Calculated properties

With HSE06 with spin–orbit coupling, we obtain for holes in AgCuAl2Te4 (I-42m) a (PF/τ)_max (300 K, abs(S) ≥ 100 μV/K) of 5.2 ×10¹⁰ W/(m K² s) and a (PF/τ)_max (600 K, abs(S) ≥ 100 μV/K) of 21 ×10¹⁰ W/(m K² s).

With HSE06 with spin–orbit coupling, we obtain for holes in Tl2WO4 (P-3m1) a peak relaxation-time-normalized power factor at 300 K of 17 ×10¹⁰ W/(m K² s), a peak relaxation-time-normalized power factor at 600 K of 24 ×10¹⁰ W/(m K² s) and a peak relaxation-time-normalized power factor at 900 K of 24 ×10¹⁰ W/(m K² s).

With r²SCAN with spin–orbit coupling, we obtain for electrons in BeAs2 (#14) (remark: The undoped crystal's own electrons and holes change the coefficient by 10 μV/K or more up to 10¹⁸ per cm³ at 900 K, and the second set's often at heavier doping and lower temperature too. Those values hang on the gap, and on giving electrons and holes the same relaxation time. r2SCAN usually makes a gap too narrow. HSE06 gives these bands a gap of 1.40 eV) a peak relaxation-time-normalized power factor at 300 K of 19 ×10¹⁰ W/(m K² s), a peak relaxation-time-normalized power factor at 600 K of 37 ×10¹⁰ W/(m K² s) and a peak relaxation-time-normalized power factor at 900 K of 53 ×10¹⁰ W/(m K² s).

Calculations on holes in L12 scandium trialuminide with r²SCAN with spin–orbit coupling (remark: The undoped crystal's own electrons and holes change the coefficient by 10 μV/K or more up to 10²¹ per cm³ at 300 K, up to 10²¹ at 600 K and up to 10²¹ at 900 K, and the second set's often at heavier doping and lower temperature too. Those values hang on the overlap, and on giving electrons and holes the same relaxation time. r2SCAN can close a real gap. HSE06 gives these bands no gap) yield a peak relaxation-time-normalized power factor at 300 K of 0.058 ×10¹⁰ W/(m K² s), a peak relaxation-time-normalized power factor at 600 K of 0.26 ×10¹⁰ W/(m K² s) and a peak relaxation-time-normalized power factor at 900 K of 0.43 ×10¹⁰ W/(m K² s).

With HSE06 with spin–orbit coupling, we obtain for holes in CdInSbSe (R3m) a peak relaxation-time-normalized power factor at 300 K of 3.2 ×10¹⁰ W/(m K² s), a peak relaxation-time-normalized power factor at 600 K of 8.8 ×10¹⁰ W/(m K² s) and a peak relaxation-time-normalized power factor at 900 K of 15 ×10¹⁰ W/(m K² s).

Calculations on holes in sulvanite-type copper vanadium selenide with HSE06 with spin–orbit coupling yield a peak relaxation-time-normalized power factor at 300 K of 14 ×10¹⁰ W/(m K² s), a peak relaxation-time-normalized power factor at 600 K of 38 ×10¹⁰ W/(m K² s) and a peak relaxation-time-normalized power factor at 900 K of 57 ×10¹⁰ W/(m K² s).

With r²SCAN with spin–orbit coupling, we obtain for electrons in Zn2Ge3O8 (#212) a peak relaxation-time-normalized power factor at 300 K of 2.2 ×10¹⁰ W/(m K² s), a peak relaxation-time-normalized power factor at 600 K of 6.1 ×10¹⁰ W/(m K² s) and a peak relaxation-time-normalized power factor at 900 K of 11 ×10¹⁰ W/(m K² s).

With HSE, we obtain for electrons in HoBi2O4Cl (#123) a peak relaxation-time-normalized power factor at 300 K of 2.3 ×10¹⁰ W/(m K² s), a peak relaxation-time-normalized power factor at 600 K of 6.4 ×10¹⁰ W/(m K² s) and a peak relaxation-time-normalized power factor at 900 K of 12 ×10¹⁰ W/(m K² s).

Calculations on electrons in CaZn3(CO3)4 (R32) with r²SCAN with spin–orbit coupling yield a peak relaxation-time-normalized power factor at 300 K of 8.8 ×10¹⁰ W/(m K² s), a peak relaxation-time-normalized power factor at 600 K of 22 ×10¹⁰ W/(m K² s) and a peak relaxation-time-normalized power factor at 900 K of 33 ×10¹⁰ W/(m K² s).

With r²SCAN with spin–orbit coupling, we obtain for electrons in BaZnCl4 (#60) a (PF/τ)_max (300 K, abs(S) ≥ 100 μV/K) of 2.9 ×10¹⁰ W/(m K² s).